According to DD-RSH-CAM, as a correction to r²SCAN+rVV10, the ordered Mg$_{0.5}$Hg$_{0.5}$Te(110) surface (I-42d) has a surface IP (DD-RSH-CAM) of 6.01 eV and a surface DD-RSH-CAM electron affinity of 3.99 eV.